Calculated properties

r2SCAN run on La2RhIrAs2O2 (P-4m2) finished: density of electronic states at εF = 0.38 per eV per atom
r2SCAN+rVV10 run on orthorhombic GaPSe2S2 (P222) finished: Vzz at the Se nucleus = 43.2 ×10²¹ V/m², Se-site field-gradient asymmetry parameter = 0.85, Vzz at the S nucleus = 18.0 ×10²¹ V/m², S-site field-gradient asymmetry parameter = 0.71, magnitude of the S quadrupole coupling constant = 30.2 MHz, highest nuclear quadrupole resonance frequency of sulfur = 16.3 MHz